First-principles data

formula, space group, case, method, result
triclinic Mg4TiN4, P-1, "nitrogen monovacancy, Wyckoff 2i, at 0.34 0.32 0.53 in direct coordinates", r2SCAN with HSE06 band edges, unpaired electrons (charge +3) 0.00; unpaired electrons (charge +2) 1; unpaired electrons (charge +1) 0.00; unpaired electrons (charge 0) 1
LiAgRhF6, P-31c, -, r²SCAN, Curie temperature 172 K; mean field temperature 257 K; Curie Weiss temperature 251 K; magnon bandwidth 599 meV
orthorhombic ZrZnGaAl, Pmmm, -, r²SCAN, unscreened plasma energy of free electrons 5.73 eV; least unscreened plasma energy over polarisations 5.62 eV; lowest plasmon 15.69 eV; sunlight absorbed by an opaque piece 46 %; daylight through a 10 nm film 19 %; width of hyperbolic range 0.00 eV
triclinic CsMo(AsO4)2, P-1, -, r2SCAN+U, electron density of states mass 3.8 m_e; effective density of conduction states at 300 K 1.9e+20 per cm³; distance to the next conduction band of its spin 0.39 eV; distance to the conduction bottom of the other spin 0.52 eV; hole mass 6.3 m_e; hole density of states mass 6.4 m_e